Computed values

SiGe9 (Cm) by HSE12s → volume of the unit cell 451.3 Å³, number of formula units Z 2
AgBSe2 (I-42d) by PET-OMat-S (machine-learned potential) → volume of the unit cell (16 atoms) 312.0 Å³
ZrPt (Pmma) by HSE → volume of the unit cell (4 atoms) 72.12 Å³
scandium aluminum silicide ScAlSi (Cmcm) by HSE → volume of the unit cell (12 atoms) 206.1 Å³
lanthanum iron aluminum germanide La3FeAl3Ge2 (P-62m) by r²SCAN → volume of the unit cell (9 atoms) 202.6 Å³, volume per atom 22.51 Å³
Cd2MgSeTe2 (P3m1) by GGA-PBE → volume of the unit cell (Z = 1) 199.8 Å³
Ti3Al (Pmmn) by r²SCAN → volume of the unit cell 133.1 Å³, number of formula units Z 2
In5Ga3Te8 (C2) by GGA-PBEsol → volume of the unit cell 943.9 Å³, number of formula units Z 2